Task: estimate the r²SCAN with spin–orbit coupling result for valence-band holes in Li2IrGa (No. 216) (remark: The undoped crystal's own electrons and holes change the coefficient by 10 μV/K or more up to 10²¹ per cm³ at 300 K, up to 10²¹ at 600 K and up to 10²¹ at 900 K, and the second set's often at heavier doping and lower temperature too. Those values, of which some even have their sign reversed, hang on the overlap, and on giving electrons and holes the same relaxation time. HSE06 gives these bands no gap).
Answer: Seebeck coefficient S at T = 900 K and doping concentration 1e+18 cm⁻³ -13 μV/K, Seebeck coefficient S at T = 900 K and doping concentration 1e+19 cm⁻³ -13 μV/K, Seebeck coefficient S at T = 900 K and doping concentration 1e+20 cm⁻³ -13 μV/K and Seebeck coefficient S at T = 900 K and doping concentration 1e+21 cm⁻³ -14 μV/K